Computed values

crystal	symmetry	case	functional	remark	result
Ca4Al3Sn intermetallic	Pmm2	-	DFT (r2SCAN)	-	shear modulus 25.5 GPa; modulus of elasticity 62.7 GPa; Poisson coefficient 0.23; density ρ 2.57 g cm⁻³; bulk modulus (K) 37.7 GPa; universal anisotropy index A^U 0.59
cesium bismuth aluminum oxide (Cs2Bi2Al2O7)	P-3m1	-	hybrid DFT (HSE06)	-	calculated lowest direct bandgap 4.73 eV; calculated E_gap with SO coupling 4.65 eV; calculated spin-orbit-corrected direct band-gap energy 4.67 eV
K3Pu3SbS8	R-3m	-	r2SCAN+rVV10	-	ΔEf -1.64 eV per atom
TeS	P1	hole-type charge carriers	r2SCAN + SOC	The undoped crystal's own electrons and holes change the coefficient by 10 μV/K or more up to 10¹⁸ per cm³ at 900 K, and the second set's often at heavier doping and lower temperature too. Those values hang on the gap, and on giving electrons and holes the same relaxation time. r2SCAN usually makes a gap too narrow. HSE06 gives these bands a gap of 1.33 eV	S (900 K, doping 1e+18 cm⁻³) 575 uV/K; S (900 K, doping 1e+19 cm⁻³) 498 uV/K; S (900 K, doping 1e+20 cm⁻³) 305 uV/K; S (900 K, doping 1e+21 cm⁻³) 126 uV/K
zirconium cobalt germanide (Zr3Co2Ge4)	C2/m	-	DFT (r2SCAN)	-	zz component of the Co electric-field-gradient tensor in its principal axis system 4.27 ×10²¹ V/m²; asymmetry parameter of the electric field gradient at Co 0.73; absolute value of eQV_zz/h at the cobalt nucleus 43.4 MHz; highest Co NQR frequency 8.77 MHz
Cd3Zn3Se2Te4	Cm	-	DFT (r2SCAN)	-	volume 29.7 Å³ per atom
La2AgZn2 intermetallic	C2/m	-	DFT (r2SCAN)	-	volume 24.9 Å³ per atom
lead niobium sulfide (PbNb6S16)	Amm2	4 GPa	DFT-PBEsol	-	volume 20.7 Å³ per atom
CO2	Pa-3	-	DFT (LDA)	-	ΔEf -1.44 eV per atom
lithium barium rhenium nitride (LiBa2ReN4)	P21/m	mobile electrons	HSE06 + SOC	-	S (300 K, doping 1e+18 cm⁻³) -481 uV/K; S (300 K, doping 1e+19 cm⁻³) -286 uV/K; S (300 K, doping 1e+20 cm⁻³) -113 uV/K; S (300 K, doping 1e+21 cm⁻³) -23 uV/K
V6MoMn5	Immm	-	DFT (r2SCAN)	-	ΔEf -0.19 eV per atom
tungsten molybdenum iron germanide (WMo2Fe3Ge3)	P3m1	-	DFT (r2SCAN)	-	bulk modulus K 224 GPa